DFT results

According to MACE-MPA-0 (machine-learned potential), ZrSeH<sub>2</sub> (space group No. 160) has a cell volume (hexagonal axes, Z = 3) of 148.6 Å³ and a volume per atom of 12.38 Å³. At the PBEsol level, the Ir-Ni-Al-In compound Ir<sub>4</sub>Ni<sub>2</sub>AlIn<sub>5</sub> (space group No. 139) shows a cell volume of 372.5 Å³ and a number of atoms in the cell of 24. According to r2SCAN, half-Heusler HfCoSb (space group F-43m) has a cell volume of 219.1 Å³, a number of formula units Z of 4 and a volume per atom of 18.26 Å³. At the r2SCAN level, Sr<sub>4</sub>AlVO<sub>8</sub> (strontium aluminum vanadium oxide) (space group No. 12) shows a cell volume (28 atoms) of 360.2 Å³ and a volume per atom of 12.86 Å³. At the PBEsol level, Cu<sub>2</sub>ZrS<sub>3</sub> (copper zirconium sulfide) (space group No. 12) shows a cell volume (24 atoms) of 433.1 Å³. According to r2SCAN, B2O3 (space group Cc) has a cell volume (20 atoms) of 141.6 Å³. At the OFR2 level, gallium-III (space group No. 139) shows a cell volume (2 atoms) of 34.84 Å³. According to MACE-MPA-0 (machine-learned potential), Ti<sub>2</sub>V<sub>2</sub>C<sub>3</sub> (titanium vanadium carbide) (space group No. 12) has a cell volume of 152.2 Å³, a number of atoms in the cell of 14 and a volume per atom of 10.87 Å³. According to r2SCAN, Y2SiGeO7 (space group P43) has a cell volume (44 atoms) of 555.2 Å³ and a volume per atom of 12.62 Å³. According to PBEsol, SrRhGe3 (space group I4mm) has a cell volume (Z = 2) of 197.3 Å³. According to revTPSS, Ta2HfNbV2C4 (space group Pm) has a cell volume of 121.1 Å³ and a number of formula units Z of 1. According to r2SCAN+rVV10, NaAg<sub>2</sub>HfF<sub>8</sub> (sodium silver hafnium fluoride) (space group No. 10) has a cell volume of 180.0 Å³, a number of formula units Z of 1 and a volume per atom of 15.00 Å³. At the MACE-MPA-0 (machine-learned potential) level, Sc3In2N5 (space group Immm) shows a cell volume (20 atoms) of 241.6 Å³ and a volume per atom of 12.08 Å³. At the r2SCAN level, Cu<sub>2</sub>PtRuO<sub>5</sub> (copper platinum ruthenium oxide) (space group No. 10) shows a cell volume (72 atoms) of 811.4 Å³. According to PBEsol, Ga5P2AsSb2 (space group I-4m2) has a cell volume of 475.9 Å³ and a number of formula units Z of 2. According to HSE12s, the Pd-Cu compound PdCu<sub>4</sub> (space group No. 87) has a cell volume (Z = 2) of 127.7 Å³ and a volume per atom of 12.77 Å³. According to LAK, BC8 tin has a cell volume (16 atoms) of 563.0 Å³. According to r2SCAN, AuCd<sub>2</sub>AlSe<sub>4</sub> (gold cadmium aluminum selenide) (space group No. 121) has a cell volume (Z = 2) of 423.3 Å³. According to PBEsol, NaBeAs (sodium beryllium arsenide) (space group No. 187) has a cell volume of 56.92 Å³ and a number of formula units Z of 1. At the optB88-vdW level, MgFBr (space group P63/mmc) shows a cell volume (6 atoms) of 144.5 Å³. According to r2SCAN, Ba<sub>4</sub>SiGe (space group No. 166) has a cell volume (hexagonal axes, 18 atoms) of 770.0 Å³ and a volume per atom of 42.78 Å³. At the PBE level, CoNi<sub>2</sub>TeO<sub>6</sub> (space group No. 146) shows a cell volume (hexagonal axes) of 321.8 Å³, a number of atoms in the cell of 30 and a volume per atom of 10.73 Å³. At the PET-OMAD-S (machine-learned potential) level, Ga<sub>3</sub>P<sub>2</sub>As (space group No. 119) shows a cell volume of 251.2 Å³, a number of formula units Z of 2 and a volume per atom of 20.94 Å³. At the r2SCAN level, Nb<sub>4</sub>BC<sub>2</sub> (space group No. 63) shows a cell volume (28 atoms) of 353.1 Å³.